Simulation summary

Within PBEsol+DMFT, intermetallic Sc₆FeAl₂ in P6̄2m is found to have an electronic heat capacity coefficient γ of 16.551 mJ/(mol K²).

Li₂C₂O₂N₈·4H₂O in P1̄ was studied in r²SCAN+rVV10, where its vibrational entropy (50 K) equals 23 J/(mol K), its vibrational entropy (100 K) equals 81 J/(mol K), its vibrational entropy (200 K) equals 205 J/(mol K), its vibrational entropy (298 K) equals 317 J/(mol K), its vibrational entropy (600 K) equals 590 J/(mol K) and its vibrational entropy (1000 K) equals 845 J/(mol K).

spinel MgSc₂Se₄ in Fd3̄m was studied in DFT-r2SCAN, where its isochoric heat capacity (50 K) equals 49.7 J/(mol K), its isochoric heat capacity (100 K) equals 109.2 J/(mol K), its isochoric heat capacity (200 K) equals 151.9 J/(mol K), its isochoric heat capacity (298 K) equals 163.8 J/(mol K), its isochoric heat capacity (600 K) equals 171.5 J/(mol K) and its isochoric heat capacity (1000 K) equals 173.6 J/(mol K).

Within DFT-r2SCAN, Ti₆CoSe₂ (titanium cobalt selenide) in P6̄2m is found to have an energy above hull of 8 meV/atom, a cohesive energy of 4.91 eV/atom, a states at Fermi level of 0.62 per eV per atom, an unenhanced Sommerfeld coefficient of 13.05 mJ/(mol K²) and a density of 6.04 g/cm³.

Within DFT-r2SCAN, Ti2Ir5Si in Pbam is found to have an energy above hull of 0.0 meV/atom, a cohesive energy of 7.12 eV/atom, a states at Fermi level of 0.27 per eV per atom, an unenhanced Sommerfeld coefficient of 5.04 mJ/(mol K²), a density of 16.07 g/cm³ and a formation energy with spin-orbit coupling of -0.893 eV/atom.

Within PBEsol+DMFT, Ta₂NbSi₂ (tantalum niobium silicide) in P4/mbm is found to have an electronic heat capacity coefficient γ of 8.105 mJ/(mol K²).

IrVTe4 in Pmn21 was studied in r²SCAN+rVV10, where its energy above hull equals 49 meV/atom, its cohesive energy equals 4.15 eV/atom, its states at Fermi level equals 0.30 per eV per atom, its unenhanced Sommerfeld coefficient equals 4.20 mJ/(mol K²), its density equals 8.18 g/cm³ and its formation energy with spin-orbit coupling equals -0.386 eV/atom.

Within r²SCAN+rVV10, CaAl2Si2-type BaCd₂As₂ is found to have an isochoric heat capacity (50 K) of 59.5 J/(mol K), an isochoric heat capacity (100 K) of 98.5 J/(mol K), an isochoric heat capacity (200 K) of 117.0 J/(mol K), an isochoric heat capacity (298 K) of 121.0 J/(mol K), an isochoric heat capacity (600 K) of 124.0 J/(mol K) and an isochoric heat capacity (1000 K) of 124.5 J/(mol K).

Within DFT-r2SCAN, intermetallic Sc₄Ni₃Ru in P4/mmm is found to have an energy above hull of 6 meV/atom, a cohesive energy of 5.07 eV/atom, a states at Fermi level of 0.60 per eV per atom, an unenhanced Sommerfeld coefficient of 11.36 mJ/(mol K²) and a density of 6.01 g/cm³.

Within PBEsol+DMFT, intermetallic YRh₂Al₂ in I4/mmm is found to have an electronic heat capacity coefficient γ of 5.895 mJ/(mol K²).

Within DFT-r2SCAN, intermetallic Hf₃Rh₄Ag in R3̄m is found to have an energy above hull of 22 meV/atom, a cohesive energy of 6.27 eV/atom, a states at Fermi level of 0.62 per eV per atom, an unenhanced Sommerfeld coefficient of 11.68 mJ/(mol K²), a density of 13.19 g/cm³ and a formation energy with spin-orbit coupling of -0.813 eV/atom.

Within DFT-r2SCAN, intermetallic Zr₂Cu₂Ga in P4/mbm is found to have an energy above hull of 63 meV/atom, a cohesive energy of 4.74 eV/atom, a states at Fermi level of 0.64 per eV per atom, an unenhanced Sommerfeld coefficient of 7.50 mJ/(mol K²) and a density of 7.46 g/cm³.

Within DFT-r2SCAN, Mn₂Pd₈Sb (manganese palladium antimonide) in C2/m is found to have an energy above hull of 18 meV/atom, a cohesive energy of 4.19 eV/atom, a states at Fermi level of 0.35 per eV per atom, an unenhanced Sommerfeld coefficient of 9.0 mJ/(mol K²), a density of 10.63 g/cm³ and a formation energy with spin-orbit coupling of -0.389 eV/atom.

Within r²SCAN+U, Y₂MnSnO₆ (yttrium manganese tin oxide) in R3 is found to have a vibrational entropy (50 K) of 12 J/(mol K), a vibrational entropy (100 K) of 48 J/(mol K), a vibrational entropy (200 K) of 133 J/(mol K), a vibrational entropy (298 K) of 205 J/(mol K), a vibrational entropy (600 K) of 359 J/(mol K) and a vibrational entropy (1000 K) of 482 J/(mol K).

intermetallic CoNi₃Al₄ in P4/mmm was studied in DFT-r2SCAN, where its energy above hull equals 6 meV/atom, its cohesive energy equals 4.77 eV/atom, its states at Fermi level equals 0.39 per eV per atom, its unenhanced Sommerfeld coefficient equals 7.28 mJ/(mol K²) and its density equals 6.10 g/cm³.

Sc4MgRu2Ga in R-3m was studied in DFT-r2SCAN, where its energy above hull equals 86 meV/atom, its cohesive energy equals 4.64 eV/atom, its states at Fermi level equals 0.46 per eV per atom, its unenhanced Sommerfeld coefficient equals 8.72 mJ/(mol K²) and its density equals 5.50 g/cm³.

intermetallic La₂ScPd₄Sn₃ in P4̄m2 was studied in DFT-r2SCAN, where its energy above hull equals 55 meV/atom, its cohesive energy equals 4.70 eV/atom, its states at Fermi level equals 0.72 per eV per atom, its unenhanced Sommerfeld coefficient equals 17.0 mJ/(mol K²), its density equals 8.05 g/cm³ and its formation energy with spin-orbit coupling equals -0.889 eV/atom.

Within PBEsol+DMFT at 600 K with a fixed double counting, Ni3Cu13 in Im-3m (double counting: fixed, bands: pbesol, kelvin: 600) is found to have a magnetic ions' share of the states at the poorer edge of the gap by DMFT, taken as 0 if there is no gap or a wide band sets it of 0.00 % and an electronic heat capacity coefficient by DMFT of 19.0 mJ/(mol K²).

Within DFT-r2SCAN, intermetallic NiCu₂Au₂ in C2/m is found to have an energy above hull of 75 meV/atom, a cohesive energy of 3.83 eV/atom, a states at Fermi level of 0.44 per eV per atom, an unenhanced Sommerfeld coefficient of 5.15 mJ/(mol K²), a density of 14.01 g/cm³ and a formation energy with spin-orbit coupling of 0.014 eV/atom.

intermetallic Cu₃Ag₃Zn₂ in Amm2 was studied in DFT-r2SCAN, where its energy above hull equals 99 meV/atom, its cohesive energy equals 2.87 eV/atom, its states at Fermi level equals 0.25 per eV per atom, its unenhanced Sommerfeld coefficient equals 4.64 mJ/(mol K²) and its density equals 9.37 g/cm³.

orthorhombic Bi2Se3 in Pnma was studied in r²SCAN+rVV10, where its isochoric heat capacity (50 K) equals 65.0 J/(mol K), its isochoric heat capacity (100 K) equals 101.5 J/(mol K), its isochoric heat capacity (200 K) equals 118.0 J/(mol K), its isochoric heat capacity (298 K) equals 121.5 J/(mol K), its isochoric heat capacity (600 K) equals 124.0 J/(mol K) and its isochoric heat capacity (1000 K) equals 124.5 J/(mol K). In experiments on Bi2Se3 (R-3m), the heat capacity is 132.6 J/(mol K) (single crystal, 298.15 K, low-temperature calorimetry).

Within PBEsol+DMFT at 600 K with a fixed double counting, Y5FeNi in Cc (double counting: fixed, bands: pbesol, kelvin: 600) is found to have a magnetic ions' share of the states at the poorer edge of the gap by DMFT, taken as 0 if there is no gap or a wide band sets it of 0.00 % and an electronic heat capacity coefficient by DMFT of 24.5 mJ/(mol K²).

Within DFT-r2SCAN, intermetallic MnNi₂Pt₈ in C2/m is found to have an energy above hull of 39 meV/atom, a cohesive energy of 5.49 eV/atom, a states at Fermi level of 0.80 per eV per atom, an unenhanced Sommerfeld coefficient of 20.7 mJ/(mol K²), a density of 18.05 g/cm³ and a formation energy with spin-orbit coupling of -0.205 eV/atom.

melt-quenched amorphous Nb₀.₄Ta₀.₃Ti₀.₃O₂.₃₅ was studied in r²SCAN+rVV10 (remark: a learned potential made the glass), where its vibrational entropy at 300 K equals 2.31 k_B per atom and its zero-point energy equals 72.4 meV/atom.

Zn2(AsO4)(OH) in Pnnm was studied in DFT-r2SCAN, where its vibrational entropy (50 K) equals 14.4 J/(mol K), its vibrational entropy (100 K) equals 47.7 J/(mol K), its vibrational entropy (200 K) equals 115.2 J/(mol K), its vibrational entropy (298 K) equals 171.9 J/(mol K), its vibrational entropy (600 K) equals 297.9 J/(mol K) and its vibrational entropy (1000 K) equals 401.4 J/(mol K).

Within PBEsol+DMFT, Zr2TiCu in P4/mmm is found to have an electronic heat capacity coefficient γ of 7.248 mJ/(mol K²).

Within PBEsol+DMFT, Ca2VO4 in I4/mmm is found to have an electronic heat capacity coefficient γ of 28.322 mJ/(mol K²).

Within PBEsol+DMFT, the (110) surface of CrMn2Si in P4/mmm (5.9 Å film) is found to have an electronic heat capacity coefficient γ of 29.608 mJ/(mol K²).

anti-K2NiF4-type Ca₄Bi₂O was studied in r²SCAN+rVV10, where its isochoric heat capacity (50 K) equals 61.6 J/(mol K), its isochoric heat capacity (100 K) equals 114.8 J/(mol K), its isochoric heat capacity (200 K) equals 152.6 J/(mol K), its isochoric heat capacity (298 K) equals 163.8 J/(mol K), its isochoric heat capacity (600 K) equals 171.5 J/(mol K) and its isochoric heat capacity (1000 K) equals 173.6 J/(mol K).

intermetallic NiRu₃Al₄ in Pmmm was studied in DFT-r2SCAN, where its energy above hull equals 6 meV/atom, its cohesive energy equals 5.50 eV/atom, its states at Fermi level equals 0.49 per eV per atom, its unenhanced Sommerfeld coefficient equals 9.20 mJ/(mol K²) and its density equals 7.55 g/cm³.

Within r²SCAN, harmonic, SrHfP2 in R-3m is found to have a ratio of the lowest phonon gap's upper edge to its lower (1 if there is no gap) by r2SCAN of 1.13, a zero-point energy by r2SCAN of 35.0 meV per atom and a vibrational entropy at 298 K by r2SCAN of 125.2 J/(mol K).

Sr5La5CuNi4O20 in P1 was studied in r²SCAN+U, where its energy above hull equals 2 meV/atom, its states at Fermi level equals 0.016 per eV per atom, its unenhanced Sommerfeld coefficient equals 1.4 mJ/(mol K²) and its density equals 6.37 g/cm³.